| Formula | Space group | Method | Result |
|---|---|---|---|
| WBiY2O8 | Cmmm, #65 | r²SCAN | conventional cell volume (24 atoms) 336.0 Å³; volume per atom 14.00 Å³ |
| AgSbH5F | I4mm, #107 | SevenNet-0 (machine-learned potential) | unit cell volume (Z = 2) 206.4 Å³ |
| BaBS3 | P2_1/c, #14 | r2SCAN+rVV10 | unit-cell volume (Z = 4) 536.8 Å³ |
| CuMgO2 | Amm2, #38 | PBEsol | unit cell volume (8 atoms) 86.09 Å³; volume per atom 10.76 Å³ |
| ordered Hg0.25Zn0.75S0.25Te0.75 | R3m, #160 | r²SCAN | cell volume V (hexagonal axes) 668.3 Å³; number of atoms in the cell 24 |
| ScLiCs2Cl6 | P-3m1, #164 | r2SCAN+rVV10 | volume of the conventional unit cell (Z = 1) 273.6 Å³; volume per atom 27.36 Å³ |
| AlInP2 | F-43m, #216 | GFN1-xTB (tight binding) | conventional cell volume 1524 Å³; number of formula units Z 16; volume per atom 23.81 Å³ |
| SnGeTe2 | P63mc | r²SCAN | volume of the conventional unit cell 261.6 Å³; number of atoms in the cell 8 |
| AgZrZn2 | Amm2 | PBEsol | unit cell volume (Z = 2) 132.4 Å³ |
| In2GaAs3 | P3m1 | PBE | unit cell volume (Z = 1) 166.2 Å³ |
| AgCu2Al3 | C2 | EAM (force field) | volume of the conventional unit cell (12 atoms) 184.1 Å³ |
| V5Ru | Cmmm | HSE06 | conventional cell volume 155.3 Å³; number of atoms in the cell 12; volume per atom 12.94 Å³ |
| SnIn2Ni6Sb | P-6m2, #187 | r²SCAN | conventional cell volume 154.1 Å³; number of atoms in the cell 10 |
| AuPt3Ru2V2 | Fmmm, #69 | SevenNet-l3i5 (machine-learned potential) | volume of the conventional unit cell (32 atoms) 472.2 Å³ |
| ordered Sn0.75Ge0.25Te | R3m, #160 | PET-MAD-S 1.6 (machine-learned potential) | volume of the conventional unit cell (hexagonal axes) 772.2 Å³; number of atoms in the cell 24; volume per atom 32.17 Å³ |
| Ru3WO8 | Cmmm, #65 | MACE-MPA-0 (machine-learned potential) | volume of the unit cell 269.0 Å³; number of formula units Z 2 |
| MgGaAlSeS2Te | P1 | PET-OMAD-S+D3(BJ) (machine-learned potential) | volume of the conventional unit cell (Z = 1) 165.9 Å³ |
| Pt5Y2P2 | P4/mmm, #123 | r2SCAN+rVV10 | cell volume (Z = 1) 150.8 Å³; volume per atom 16.75 Å³ |
| ordered Sr2Sn0.5Ge0.5O4 | Cmmm, #65 | rigid-ion Morse (force field) | unit cell volume (28 atoms) 392.5 Å³ |
| Ti2LuLiO6 | R3, #146 | r²SCAN | volume of the conventional unit cell (hexagonal axes) 333.0 Å³; number of formula units Z 3; volume per atom 11.10 Å³ |
| Pt3Rb2S4 | Fmmm, #69 | PBEsol | unit cell volume (36 atoms) 888.3 Å³ |
| BiGaO3 | R3c | HSE06 | conventional cell volume (hexagonal axes, Z = 6) 366.0 Å³ |
| ordered Mg0.5Zn0.5Se | R3m, #160 | PET-OMat-S+D3(BJ) (machine-learned potential) | conventional cell volume (hexagonal axes) 291.1 Å³; number of atoms in the cell 12 |
| zirconium silicon sulfide (ZrSiS) | P4/nmm, #129 | r²SCAN | volume of the conventional unit cell 102.6 Å³; number of atoms in the cell 6; volume per atom 17.10 Å³ |
| BiKO2 | R-3m, #166 | PET-MAD-S 1.6 (machine-learned potential) | unit cell volume (hexagonal axes, Z = 3) 208.6 Å³ |
| PbGa2Fe5 | I4/mmm, #139 | PBEsol | volume of the conventional unit cell 208.0 Å³; number of atoms in the cell 16 |
| ZrCu2As2 | P-3m1, #164 | PBEsol | unit cell volume (5 atoms) 83.38 Å³ |
| SrCoGe3 | I4mm | r²SCAN | cell volume (10 atoms) 187.6 Å³ |
| CsCl-type thallium chloride | - | r2SCAN+rVV10 | unit cell volume 54.60 Å³; number of formula units Z 1 |
| PdFe2MnB2 | Cmm2, #35 | PBEsol | unit cell volume (24 atoms) 227.8 Å³ |
| Heusler Co2TiAl | Fm-3m | r²SCAN | unit cell volume 196.8 Å³; number of atoms in the cell 16; volume per atom 12.30 Å³ |
| D022 vanadium trialuminide | - | revPBE+D3 | cell volume V 111.0 Å³; number of formula units Z 2 |